Computed values

When NiScAs₂ in I4/mmm, no. 139 is calculated with DFT (r2SCAN), the modulus of the nickel nuclear quadrupole coupling e²Qq/h is 0.578 MHz and the highest pure quadrupole resonance frequency of nickel is 0.289 MHz.

We ran DFT (r2SCAN) on NbMnNiPt in Pmmm and found that its modulus of the manganese nuclear quadrupole coupling e²Qq/h is 12.3 MHz, its highest pure quadrupole resonance frequency of manganese is 3.63 MHz, its nickel electric field gradient (V_zz) is 1.11 ×10²¹ V/m², its nickel electric field gradient (EFG) asymmetry parameter is 0.45, its modulus of the nickel nuclear quadrupole coupling e²Qq/h is 4.34 MHz and its highest pure quadrupole resonance frequency of nickel is 2.24 MHz.

We ran r2SCAN+rVV10 on BiIn₂ in Immm, no. 71 and found that its modulus of the bismuth nuclear quadrupole coupling e²Qq/h is 252 MHz and its highest pure quadrupole resonance frequency of bismuth is 39.0 MHz.

When GaTi₁₀Sb₆ in P3̄1m, no. 162 is calculated with DFT (r2SCAN), the modulus of the antimony nuclear quadrupole coupling e²Qq/h is 123 MHz and the highest pure quadrupole resonance frequency of antimony is 33.8 MHz.

When Zn₂AgRh in P4/mmm, no. 123 is calculated with DFT (r2SCAN), the modulus of the zinc nuclear quadrupole coupling e²Qq/h is 3.04 MHz and the highest pure quadrupole resonance frequency of zinc is 0.911 MHz.

We ran DFT (r2SCAN) on Zr2MnIr in P4/mmm and found that its modulus of the manganese nuclear quadrupole coupling e²Qq/h is 9.73 MHz and its highest pure quadrupole resonance frequency of manganese is 2.92 MHz.

When Ni₂Ti₂Mg in P4/mbm, no. 127 is calculated with DFT (r2SCAN), the modulus of the titanium nuclear quadrupole coupling e²Qq/h is 17.3 MHz, the highest pure quadrupole resonance frequency of titanium is 3.55 MHz, the nickel electric field gradient (V_zz) is 3.29 ×10²¹ V/m², the nickel electric field gradient (EFG) asymmetry parameter is 0.51, the modulus of the nickel nuclear quadrupole coupling e²Qq/h is 12.9 MHz and the highest pure quadrupole resonance frequency of nickel is 6.71 MHz.

When GaInCa₂F₈ in P2/m, no. 10 is calculated with DFT (r2SCAN), the modulus of the indium nuclear quadrupole coupling e²Qq/h is 160 MHz, the highest pure quadrupole resonance frequency of indium is 25.8 MHz, the gallium electric field gradient (V_zz) is 3.92 ×10²¹ V/m², the gallium electric field gradient (EFG) asymmetry parameter is 0.16, the modulus of the gallium nuclear quadrupole coupling e²Qq/h is 16.2 MHz and the highest pure quadrupole resonance frequency of gallium is 8.15 MHz.

We ran DFT (r2SCAN) on Na2NiRh2Se6 in C2/m and found that its modulus of the nickel nuclear quadrupole coupling e²Qq/h is 7.55 MHz, its highest pure quadrupole resonance frequency of nickel is 4.28 MHz, its rhodium electric field gradient (V_zz) is 3.59 ×10²¹ V/m² and its rhodium electric field gradient (EFG) asymmetry parameter is 0.35.

When AlIn₂MgLa in I4̄m2, no. 119 is calculated with DFT (r2SCAN), the modulus of the magnesium nuclear quadrupole coupling e²Qq/h is 4.99 MHz, the highest pure quadrupole resonance frequency of magnesium is 1.50 MHz, the indium electric field gradient (V_zz) is -5.42 ×10²¹ V/m², the indium electric field gradient (EFG) asymmetry parameter is 0.47, the modulus of the indium nuclear quadrupole coupling e²Qq/h is 101 MHz and the highest pure quadrupole resonance frequency of indium is 16.6 MHz.

We ran DFT (r2SCAN) on NbZrSc₂N₄ in P2/m, no. 10 and found that its modulus of the niobium nuclear quadrupole coupling e²Qq/h is 12.7 MHz and its highest pure quadrupole resonance frequency of niobium is 1.95 MHz.

We ran DFT (r2SCAN) on SnScLa₂O in P4/mmm, no. 123 and found that its modulus of the oxygen nuclear quadrupole coupling e²Qq/h is 0.710 MHz and its highest pure quadrupole resonance frequency of oxygen is 0.213 MHz.

We ran DFT (r2SCAN) on Pt₈LaSrB₂ in P6/mmm, no. 191 and found that its modulus of the lanthanum nuclear quadrupole coupling e²Qq/h is 85.7 MHz, its highest pure quadrupole resonance frequency of lanthanum is 18.4 MHz and its boron electric field gradient (EFG) asymmetry parameter is 0.00.

When AlInZnY₂ in P2₁/m, no. 11 is calculated with DFT (r2SCAN), the modulus of the indium nuclear quadrupole coupling e²Qq/h is 153 MHz, the highest pure quadrupole resonance frequency of indium is 25.3 MHz, the aluminum electric field gradient (V_zz) is -1.33 ×10²¹ V/m², the aluminum electric field gradient (EFG) asymmetry parameter is 0.44, the modulus of the aluminum nuclear quadrupole coupling e²Qq/h is 4.72 MHz and the highest pure quadrupole resonance frequency of aluminum is 1.37 MHz.

When UHCl₂ in P6₃/mmc, no. 194 is calculated with r2SCAN+rVV10, the modulus of the chlorine nuclear quadrupole coupling e²Qq/h is 1.21 MHz and the highest pure quadrupole resonance frequency of chlorine is 0.624 MHz.

We ran DFT (r2SCAN) on CaSbO₂I in Cmcm, no. 63 and found that its modulus of the antimony nuclear quadrupole coupling e²Qq/h is 319 MHz, its highest pure quadrupole resonance frequency of antimony is 95.2 MHz, its oxygen electric field gradient (V_zz) is 5.42 ×10²¹ V/m², its oxygen electric field gradient (EFG) asymmetry parameter is 0.87, its modulus of the oxygen nuclear quadrupole coupling e²Qq/h is 3.35 MHz and its highest pure quadrupole resonance frequency of oxygen is 0.906 MHz.

When TaScMn₂O₆ in P2₁/c, no. 14 is calculated with r2SCAN+U, the modulus of the scandium nuclear quadrupole coupling e²Qq/h is 11.4 MHz, the highest pure quadrupole resonance frequency of scandium is 2.36 MHz, the tantalum electric field gradient (V_zz) is 11.5 ×10²¹ V/m², the tantalum electric field gradient (EFG) asymmetry parameter is 0.43, the modulus of the tantalum nuclear quadrupole coupling e²Qq/h is 878 MHz and the highest pure quadrupole resonance frequency of tantalum is 185 MHz.

When SnMnLa₂O₆ in R3̄, no. 148 is calculated with r2SCAN+U, the modulus of the oxygen nuclear quadrupole coupling e²Qq/h is 2.84 MHz and the highest pure quadrupole resonance frequency of oxygen is 0.816 MHz.

We ran DFT (r2SCAN) on Mg2GaAl in P21/m and found that its modulus of the aluminum nuclear quadrupole coupling e²Qq/h is 7.44 MHz and its highest pure quadrupole resonance frequency of aluminum is 2.23 MHz.

When BaPtZn2Ge in I4mm is calculated with DFT (r2SCAN), the modulus of the zinc nuclear quadrupole coupling e²Qq/h is 4.79 MHz, the highest pure quadrupole resonance frequency of zinc is 1.28 MHz, the germanium electric field gradient (V_zz) is 3.95 ×10²¹ V/m², the germanium electric field gradient (EFG) asymmetry parameter is 0.00, the modulus of the germanium nuclear quadrupole coupling e²Qq/h is 18.7 MHz and the highest pure quadrupole resonance frequency of germanium is 3.12 MHz.

When BeLa₂BaO₅ in P2₁/c, no. 14 is calculated with DFT (r2SCAN), the modulus of the beryllium nuclear quadrupole coupling e²Qq/h is 0.212 MHz and the highest pure quadrupole resonance frequency of beryllium is 0.119 MHz.

We ran DFT (r2SCAN) on Au₄Mg₄Ba in P4₂/nmc, no. 137 and found that its modulus of the magnesium nuclear quadrupole coupling e²Qq/h is 2.85 MHz and its highest pure quadrupole resonance frequency of magnesium is 0.766 MHz.

When InGd₂Ge₂ in P4/mbm, no. 127 is calculated with DFT (r2SCAN), the modulus of the indium nuclear quadrupole coupling e²Qq/h is 158 MHz, the highest pure quadrupole resonance frequency of indium is 26.3 MHz, the germanium electric field gradient (V_zz) is -11.7 ×10²¹ V/m², the germanium electric field gradient (EFG) asymmetry parameter is 0.12, the modulus of the germanium nuclear quadrupole coupling e²Qq/h is 55.4 MHz and the highest pure quadrupole resonance frequency of germanium is 9.23 MHz.

When arsenolite (arsenic(III) oxide) is calculated with r2SCAN+rVV10, the modulus of the oxygen nuclear quadrupole coupling e²Qq/h is 7.62 MHz and the highest pure quadrupole resonance frequency of oxygen is 2.11 MHz.

When Sc₂La₂BaO₇ in P4₂/mnm, no. 136 is calculated with DFT (r2SCAN), the modulus of the lanthanum nuclear quadrupole coupling e²Qq/h is 46.9 MHz, the highest pure quadrupole resonance frequency of lanthanum is 9.01 MHz, the scandium electric field gradient (V_zz) is 2.53 ×10²¹ V/m², the scandium electric field gradient (EFG) asymmetry parameter is 0.34, the modulus of the scandium nuclear quadrupole coupling e²Qq/h is 13.5 MHz and the highest pure quadrupole resonance frequency of scandium is 2.85 MHz.

We ran DFT (r2SCAN) on HfCoCuS₄ in Imma, no. 74 and found that its modulus of the cobalt nuclear quadrupole coupling e²Qq/h is 11.5 MHz, its highest pure quadrupole resonance frequency of cobalt is 2.46 MHz, its hafnium electric field gradient (V_zz) is 8.02 ×10²¹ V/m², its hafnium electric field gradient (EFG) asymmetry parameter is 0.02, its modulus of the hafnium nuclear quadrupole coupling e²Qq/h is 653 MHz and its highest pure quadrupole resonance frequency of hafnium is 140 MHz.

We ran DFT (r2SCAN) on strontium zincate in Pna2₁, no. 33 and found that its modulus of the zinc nuclear quadrupole coupling e²Qq/h is 6.20 MHz and its highest pure quadrupole resonance frequency of zinc is 1.84 MHz.

We ran DFT (r2SCAN) on Ca2Sc2Sb2O in I4/mmm and found that its modulus of the scandium nuclear quadrupole coupling e²Qq/h is 18.1 MHz, its highest pure quadrupole resonance frequency of scandium is 3.64 MHz, its antimony electric field gradient (V_zz) is 3.16 ×10²¹ V/m², its antimony electric field gradient (EFG) asymmetry parameter is 0.14, its modulus of the antimony nuclear quadrupole coupling e²Qq/h is 41.4 MHz and its highest pure quadrupole resonance frequency of antimony is 12.4 MHz.

We ran DFT (r2SCAN) on Ga₈Co₄La in I4/mmm, no. 139 and found that its modulus of the cobalt nuclear quadrupole coupling e²Qq/h is 14.8 MHz and its highest pure quadrupole resonance frequency of cobalt is 3.11 MHz.

When CsRb2Tl3Cl6 in C2/m is calculated with r2SCAN+rVV10, the modulus of the rubidium nuclear quadrupole coupling e²Qq/h is 4.10 MHz and the highest pure quadrupole resonance frequency of rubidium is 2.06 MHz.

When Ag₂CaSr₂ in P4/mbm, no. 127 is calculated with DFT (r2SCAN), the modulus of the calcium nuclear quadrupole coupling e²Qq/h is 0.912 MHz, the highest pure quadrupole resonance frequency of calcium is 0.195 MHz, the silver electric field gradient (V_zz) is 3.75 ×10²¹ V/m² and the silver electric field gradient (EFG) asymmetry parameter is 0.80.

We ran r2SCAN+rVV10 on VCuRbTe₃ in P2₁/m, no. 11 and found that its modulus of the copper nuclear quadrupole coupling e²Qq/h is 6.16 MHz, its highest pure quadrupole resonance frequency of copper is 3.19 MHz, its vanadium electric field gradient (V_zz) is -4.79 ×10²¹ V/m², its vanadium electric field gradient (EFG) asymmetry parameter is 0.49, its modulus of the vanadium nuclear quadrupole coupling e²Qq/h is 6.02 MHz and its highest pure quadrupole resonance frequency of vanadium is 1.26 MHz.